DFT results

r2SCAN+rVV10 run on Ba₂Pt (Pnma) finished: net moment = 0.00 μB/formula unit
PBE+U run on PbCr3O4F6 (Fm-3m) (remark: another spin order may be lower) finished: net moment = 6.0 μB/formula unit